First-principles data

## Ba₂LuCmO₆ [Fm3̄m]
r2SCAN results
reflectance (450 nm): 7 %
reflectance (550 nm): 8 %
reflectance (633 nm): 8 %
reflectance (650 nm): 7 %

## Ta₆O₁₃ [C2/m]
r2SCAN results
reflectance (450 nm): 20 %
reflectance (550 nm): 23 %
reflectance (633 nm): 34 %
reflectance (650 nm): 37 %